Simulation summary

formula  symmetry  theory  result
orthorhombic Ga3Zn3Ti2  Pmmm, No. 47  DFT-r2SCAN  mean Bader basin volume (Ti) 10.9 Å³; mean Bader basin volume (Zn) 15.0 Å³; mean Bader basin volume (Ga) 17.0 Å³
orthorhombic CuNi6Fe5  Cmmm, No. 65  DFT-r2SCAN  mean Bader basin volume (Fe) 10.7 Å³; mean Bader basin volume (Ni) 11.7 Å³; mean Bader basin volume (Cu) 10.9 Å³
orthorhombic BiAu3  Pmmn, No. 59  DFT-r2SCAN  mean Bader basin volume (Au) 20.4 Å³; mean Bader basin volume (Bi) 23.0 Å³
PbSb2O6-type MnSb2O6  -  r²SCAN+U  mean Bader basin volume (Mn) 10.7 Å³; mean Bader basin volume (Sb) 9.0 Å³; mean Bader basin volume (O) 13.5 Å³